{"formula": "SbAs", "sg": "Pm-3m", "xc": "DFT-r2SCAN", "volume of the conventional unit cell [Å³]": 45.45, "number of formula units Z": 1}
{"formula": "RbLiHgS2", "sg": "I-4m2, tetragonal", "xc": "DFT-r2SCAN", "volume of the conventional unit cell (10 atoms) [Å³]": 244.5}
{"formula": "La6As3PSe2", "sg": "C2, monoclinic", "xc": "r²SCAN+SOC", "volume of the conventional unit cell [Å³]": 695.8, "number of atoms in the cell": 24}
{"formula": "TiSnPtS6", "sg": "R3, rhombohedral", "xc": "SevenNet-0+D3(BJ) (machine-learned potential)", "remark": "doubtful: it relaxed to a cell whose proportions differ from the given one's by over 8%", "volume of the conventional unit cell (hexagonal axes, 27 atoms) [Å³]": 513.3}
{"formula": "Li5OBr3", "sg": "P4/mmm, tetragonal", "xc": "DFT-r2SCAN", "volume of the conventional unit cell (Z = 1) [Å³]": 146.2, "volume per atom [Å³]": 16.24}
{"formula": "EuHf3Mn4Ge4", "sg": "Pm, monoclinic", "xc": "PBE+U", "volume of the conventional unit cell [Å³]": 208.8, "number of formula units Z": 1}
{"formula": "LaAlF6", "sg": "R-3, rhombohedral", "xc": "AM05", "volume of the conventional unit cell (hexagonal axes, 24 atoms) [Å³]": 423.3, "volume per atom [Å³]": 17.64}
{"formula": "Bi4SSe5", "sg": "Pm, monoclinic", "xc": "PBE+D3(BJ)", "volume of the conventional unit cell [Å³]": 278.1, "number of formula units Z": 1}
{"formula": "Sr4PN3", "sg": "Cm, monoclinic", "xc": "r²SCAN+SOC", "volume of the conventional unit cell (Z = 2) [Å³]": 397.7}
{"formula": "Hf3Co2Ga4", "sg": "P-6, hexagonal", "xc": "DFT-r2SCAN", "volume of the conventional unit cell (9 atoms) [Å³]": 141.3}
{"formula": "CoMnSbO6", "sg": "P42nm, tetragonal", "xc": "PBE+U", "volume of the conventional unit cell [Å³]": 192.6, "number of formula units Z": 2}
{"formula": "NbAs", "sg": "I41md, tetragonal", "xc": "PET-OMat-S (machine-learned potential)", "volume of the conventional unit cell (Z = 4) [Å³]": 142.9}
{"formula": "NaSr8N4I5", "sg": "P-3m1, trigonal", "xc": "DFT-r2SCAN", "volume of the conventional unit cell (18 atoms) [Å³]": 495.2}
{"formula": "Li2CdI4", "sg": "P-42m", "xc": "SevenNet-0 (machine-learned potential)", "volume of the conventional unit cell [Å³]": 270.5, "number of formula units Z": 1}
{"formula": "Cs2BaZrS4", "sg": "P-3m1, trigonal", "xc": "CHGNet 0.3.0 (machine-learned potential)", "volume of the conventional unit cell [Å³]": 250.2, "number of formula units Z": 1, "volume per atom [Å³]": 31.27}
{"formula": "Ba2Ga3Te6O16F5", "sg": "P4/mbm", "xc": "DFT-r2SCAN", "volume of the conventional unit cell [Å³]": 940.2, "number of atoms in the cell": 64}
{"formula": "wurtzite ZnSe", "xc": "DFT-HSE06", "volume of the conventional unit cell (4 atoms) [Å³]": 92.80, "volume per atom [Å³]": 23.20}
{"formula": "MoReO6", "sg": "Pn-3, cubic", "xc": "r²SCAN+U", "volume of the conventional unit cell (Z = 4) [Å³]": 419.8}
{"formula": "La3AsO6", "sg": "R-3", "xc": "DFT-PBEsol", "volume of the conventional unit cell (hexagonal axes, Z = 6) [Å³]": 983.5}
{"formula": "NaLiBi2O6", "sg": "R3, rhombohedral", "xc": "DFT-PBEsol", "volume of the conventional unit cell (hexagonal axes, 30 atoms) [Å³]": 377.9}
{"formula": "Ag2Au3Al2", "sg": "C2/m, monoclinic", "xc": "DFT-r2SCAN", "volume of the conventional unit cell [Å³]": 243.6, "number of formula units Z": 2, "volume per atom [Å³]": 17.40}
{"formula": "Ga7P3Bi2Sb2", "sg": "R3m, rhombohedral", "xc": "DFT-r2SCAN", "volume of the conventional unit cell (hexagonal axes, 42 atoms) [Å³]": 1085}
{"formula": "Hf3TiBi4", "sg": "Pmmn", "xc": "r²SCAN+D3(BJ)", "volume of the conventional unit cell [Å³]": 416.7, "number of atoms in the cell": 16}
{"formula": "SiGe", "sg": "P63/mmc, hexagonal", "xc": "revPBE", "volume of the conventional unit cell [Å³]": 74.94, "number of atoms in the cell": 4}